DFT results

Within HSE06, Mg on Na's site in NaCdAs (Pnma) is found to have a (1+/0) charge transition level above the VBM of 0.23 eV and a (1+/0) charge transition level below the CBM of 0.00 eV.

monoclinic CaTaVO6 (No. 8) was studied in HISS, where its theoretical bandgap equals 4.97 eV.

Within HSE06, a statistically disordered mixed crystal of NiW0.125Mo0.875O4 (No. 13) is found to have a theoretical bandgap of 3.32 eV.

monoclinic PdTi2S4 (No. 12) was studied in r2SCAN, where its L* value equals 69, its CIE a* equals 2, its CIELAB b* (+ yellow, − blue) equals 11 and its CIELAB chroma C* equals 11.

rhombohedral In6WO12 (No. 148) was studied in r2SCAN, where its bulk modulus equals 174 GPa.

trigonal EuCrTeO6 (No. 163) was studied in r2SCAN, where its energy above the ground-state hull equals 0.0 meV/atom, its cohesive energy equals 4.94 eV/atom, its mass density equals 6.16 g/cc and its formation energy with SOC equals -2.164 eV/atom.

tetragonal RbNa2NiO2 (No. 139) was studied in HSE06, where its theoretical bandgap equals 3.02 eV.

Within r2SCAN, the 193Ir nuclear gamma resonance (NGR) spectrum of hexagonal PuIrSn (No. 189) is found to have a mean IS (vs. metallic Ir) of 0.95 mm/s.